Calculated properties

Crystal & Functional & Cell volume [Å³] & Number of formula units Z \\
\hline
CuAu-ordered Ga$_{2}$PAs & GFN1-xTB (tight binding) & 92.68 & 1 \\